NaMgAlF6 (R3) | r2SCAN meta-GGA | volume of the unit cell (hexagonal axes): 310.2 Å³ | number of formula units Z: 3